DFT results

crystal	symmetry	system	functional	remark	result	experimental value
scandium magnesium manganese carbide (Sc₂MgMnC)	P4/mmm	-	DFT-r2SCAN	-	nearest neighbours (Mn–C) 2.00 Å; nearest neighbours (Sc–C) 2.31 Å; nearest neighbours (Sc–Mg) 3.05 Å	-
vanadium oxide (V₃O₅)	P1̄	-	r²SCAN+U	-	shear modulus 92.1 GPa; Young's modulus 241 GPa; Poisson ratio 0.31; density 4.69 g/cm³; hydrostatic bulk modulus 211 GPa; universal anisotropy index 0.24	V3O5 (P2/c): density = 4.73 g/cm³; V3O5 (phase not stated): bulk modulus = 269 GPa (single crystal, isothermal, linear P-V fit to 5.5 GPa, static compression)
Ti-Fe-Zn compound Ti₂Fe₃Zn	P6₃/mmc	-	DFT-r2SCAN	-	plasma frequency 3.55 eV; rms Fermi velocity 2.98 ×10⁵ m/s; resistivity times mean free path 13.2 ×10⁻¹⁶ Ω m²; lowest plasma frequency 3.00 eV; highest plasma frequency 4.45 eV; resistivity times mean free path along best axis 9.30 ×10⁻¹⁶ Ω m²	-
orthorhombic CaSO₄ (100)/rhombohedral CdCN₂ (112̄0)	-	-	r²SCAN+rVV10 with HSE06 band edges	-	valence offset (film less substrate) -2.58 eV; conduction offset (film less substrate) 2.04 eV	-
barium cobalt zinc phosphide (BaCoZnP)	P4/nmm	-	r²SCAN+rVV10	-	resistivity times mean free path along worst axis 54.3 ×10⁻¹⁶ Ω m²; spin polarisation of current 10 %	-
molybdenum nitride (MoN)	P6₃/mmc	lead-for-molybdenum substitution (Pb_Mo) (site 2 of 2), on 1 of 16 sublattice sites	DFT (LDA)	doubtful: it includes the strain energy of another functional's geometry	substitution energy 6.7 eV	-
CuTe	P-3m1	-	r²SCAN+rVV10	-	density 6.68 g/cm³; energy above competing phases 99 meV/atom; cohesive energy 3.29 eV/atom; states at Fermi level 0.63 per eV per atom	CuTe (Pmmn): cohesive energy = 578 kJ/mol, or 3 eV per atom (heats of formation); CuTe (vulcanite, Pmmn): density = 7.1 g/cm³ (calculated from X-ray cell)
yttrium gallium nitride (Y₃GaN)	Pm3̄m	-	AM05	-	density of states within about 0.4 eV of the Fermi level 0.372 states/eV per atom	-
Ca-Ni-Ga compound Ca₃Ni₂Ga₂	Pbcm	-	DFT-r2SCAN	-	states at the Fermi level per eV per atom of its element (Ca 3d) 0.29; states at the Fermi level per eV per atom of its element (Ni 3d) 0.45; states at the Fermi level per eV per atom of its element (Ga 4s) 0.019; states at the Fermi level per eV per atom of its element (Ga 4p) 0.77	-
Ag-Pd-Sn compound Ag₃Pd₂Sn	C2	-	HISS+SOC	-	computed band gap 0.0 eV	-
strontium silver antimonide (SrAg₄Sb₂)	R3̄m	-	HSE06+SOC	-	undoped conductivity over relaxation time (300 K) 76 ×10¹⁸ per Ω m s; undoped conductivity over relaxation time (600 K) 78 ×10¹⁸ per Ω m s; undoped conductivity over relaxation time (900 K) 82 ×10¹⁸ per Ω m s	-
K2Sn2O5	C2/m	-	DFT-r2SCAN	-	mean electron mass 0.36 electron masses	-
silver zinc gallium sulfide (AgZn₂GaS₄)	I4̄2m	-	DFT-PBEsol	-	lowest optical phonon at the zone centre (negative if imaginary) 56.80 cm⁻¹; mean electronic relative permittivity 6.736; mean lattice thermal conductivity at 300 K 5.983 W/(m K); lattice thermal conductivity across the c axis at 300 K 6.163 W/(m K); lattice thermal conductivity along the c axis at 300 K 5.622 W/(m K); mean lattice thermal conductivity at 300 K with a single isotope of each element 6.074 W/(m K)	-
Si0.78125Ge0.21875/Si0.65625Ge0.34375 on Si0.75Ge0.25(110)	-	-	HSE06+SOC	-	electron barrier from the first layer into the second 0.050 eV; hole barrier from the first layer into the second -0.124 eV; computed first layer's gap 1.049 eV; computed second layer's gap 0.975 eV	-
strontium fluoride (SrF₄)	C2/m	-	r²SCAN+SOC	-	valence spin splitting 0.00 meV; valence spin splitting coefficient α 0.00 eV Å; conduction spin splitting 0.00 meV; conduction spin splitting coefficient α 0.00 eV Å	-
wurtzite-stannite Cu₂CdSiSe₄	-	-	DFT-PBEsol	-	mean surface energy of the equilibrium shape 0.29 J/m²; share of the equilibrium shape on its main form of face 44 %; flatness of the equilibrium shape 1.52; formation energy of a 5 nm particle -0.305 eV per atom	-